Calculations on K3H2I in P-3m1, No. 164 with r2SCAN+rVV10 shifted to the HSE06 gap yield an energy at which direct absorption first reaches 1 per micrometre of 4.64 eV, a calculated blueshift of the absorption onset from the bandgap of 0.12 eV, an energy at which direct absorption first reaches 10 per micrometre of 4.73 eV, a direct-transition absorption coefficient α(589 nm) of 0.00 per μm and an ideal solar conversion efficiency of a 0.5 micron thick PV cell without phonon-assisted absorption of 0.0 %.